Calculated properties

When K6MnS4 (space group P63mc) is calculated with r2SCAN, the total magnetic moment per formula unit is 0.00 μB.
When Na₂BiNbO₆ (space group P2₁/c, #14) is calculated with HSE06, the total spin moment per formula unit is 0.00 μB.
We ran r2SCAN+rVV10 on Cr22VReO72 (space group Pm) and found that its total spin moment per formula unit is 0.00 μB.
When BaAc₂SbTe₂ (space group P-3m1, #164) is calculated with r2SCAN+rVV10, the total magnetic moment is 0.00 μB/formula unit.
When Cu₂CoO₄ (space group Fd-3m, #227) is calculated with r2SCAN+U, the total magnetic moment is 1.00 μB/formula unit.
When RbFeF₄ (space group P-6m2, #187) is calculated with r2SCAN+U, the magnetic moment is 0.00 μB per formula unit.
When KSbCl2F2 (space group P21/m) is calculated with r2SCAN, the magnetic moment is 0.00 μB per formula unit.
When Ho₂LuAlS₆ (space group R3, #146) is calculated with r2SCAN+rVV10 (remark: 4f moments left out), the total spin moment is 0.00 μB per formula unit.
We ran r2SCAN on TiNbZn (space group Cm, #8) and found that its magnetic moment is 0.00 μB per formula unit.
When RbLa₃O₅ (space group R3m, #160) is calculated with r2SCAN, the total magnetic moment per formula unit is 0.00 μB.
When Hf₂VTiN₄ (space group I4/mmm, #139) is calculated with PBEsol (remark: not the ground state), the total spin moment is 1.18 μB/formula unit.
We ran r2SCAN on B2 BeCo and found that its magnetic moment per formula unit is 0.64 μB.
We ran r2SCAN+rVV10 on KTl₂TcI₈ (space group P2/m, #10) and found that its total spin moment is 0.00 μB per formula unit.
We ran PBEsol on Cs2KTiF6 (space group Fm-3m) and found that its total spin moment is 1.0 μB/formula unit.
We ran PBE on Fe₃CoPtNi (space group P3m1, #156) (remark: another spin order may be lower) and found that its total spin moment is 10.44 μB per formula unit.
We ran r2SCAN on YHgTlPb (space group Pmmm, #47) and found that its net moment is 0.00 μB/formula unit.
When HfRuTaO7 (space group P21/c) is calculated with r2SCAN+rVV10, the total spin moment is 0.00 μB/formula unit.
When Ba₂AuGa (space group R3m, #160) is calculated with r2SCAN+rVV10, the total magnetic moment is 0.46 μB/formula unit.
When GdNi7O12 (space group Im-3) is calculated with r2SCAN+U (remark: the magnetic order is undecided), the net moment per formula unit is 14.0 μB.
We ran PBE on half-Heusler LiZnAs and found that its total magnetic moment per formula unit is 0.00 μB.
We ran r2SCAN on BaLaPd₂ (space group Pmmn, #59) and found that its net magnetic moment is 0.00 μB/formula unit.
When NaScSiO₄ (space group Pnma, #62) is calculated with HSE06, the net magnetic moment is 0.00 μB per formula unit.
We ran r2SCAN on KMn5S8 (space group P-1) and found that its total magnetic moment per formula unit is 0.00 μB.
We ran PBEsol on MgAgCd (space group I4mm, #107) and found that its total magnetic moment per formula unit is 0.00 μB.